Calculated properties

MACE-MPA-0 (machine-learned potential) run on TiAlO3 [R-3, rhombohedral], +0.5% (0001) biaxial strain finished: volume per atom = 9.7 Å3/atom
r2SCAN meta-GGA run on Hf2VFe5B2 [P4/mbm, tetragonal] finished: occupation n_5d per Hf atom = 3.1, DOS-weighted average of E − EF over occupied Hf 5d states = -2.67 eV, occupation n_3d per V atom = 3.8, DOS-weighted average of E − EF over occupied V 3d states = -2.12 eV, occupation n_3d per Fe atom = 6.9, DOS-weighted average of E − EF over occupied Fe 3d states = -1.74 eV
DFT (PBEsol) run on Y2Mn2FeCoGe4 [C222, orthorhombic] finished: wavenumber of the lowest-lying optical phonon at the Brillouin zone centre (negative if imaginary) = 71.84 1/cm
vdW-DF-C09 run on TiSi7C8 [Cm], B substituting for C (site 6 of 8), 1 in 16 finished: total spin magnetic moment of the cell = 1 μ_B, maximum site-projected spin moment = 0.322 μ_B
r2SCAN meta-GGA run on AuAsO4 [C2/c, monoclinic], T = 300 K finished: lattice thermal conductivity (kL) = 8.6 W/mK, isotopically pure lattice thermal conductivity = 8.6 W/mK, lattice thermal conductivity of a polycrystal with 100 nm grains = 5.4 W/mK, lattice thermal diffusivity = 4.4 mm²/s, volumetric heat capacity at constant volume = 1.94 MJ/(m³ K), mode-heat-capacity-weighted average anharmonic linewidth as a percentage of frequency = 1.5
HSE06 hybrid DFT run on Ba4HfTi3O12 [I4mm, tetragonal] finished: volume per atom = 13.2 Å3/atom
RPA@r²SCAN run on ScZrAl4 [F-43m] finished: formation enthalpy = -0.54 eV per atom
r2SCAN meta-GGA run on TiNbFe2 [P4/mmm, tetragonal] finished: magnitude of the Nb quadrupole coupling constant = 4.57 MHz, frequency of the uppermost Nb NQR line = 0.762 MHz, principal EFG component Vzz at the Fe site = -0.15 ×10²¹ V/m², asymmetry parameter of the electric field gradient at Fe = 0.23
r2SCAN meta-GGA run on Ti4NiPd [P4/mmm], (001) surface, ending in half a plane of Pd over Ti finished: work function = 4.21 eV
r2SCAN meta-GGA run on ScSn2 on AlP(001) finished: interface energy E_int = 0.31 J m⁻²
PET-OMat-S (machine-learned potential) run on Mo5Mn3 [P4/mmm, tetragonal] finished: single-crystal elastic constant C44 = 50.49 GPa, isotropic Poisson ratio (VRH) = 0.346, vL (polycrystal) = 5.002 km s⁻¹, isotropic aggregate VS = 2.425 km s⁻¹, Debye temperature from elastic wave velocities = 335.7 K
r²SCAN+U run on AgCrF4 [P21/c, monoclinic], (100) face, half a layer of Ag termination above F finished: magnetization integrated within the sphere around each topmost Cr atom = 2.38 μ_B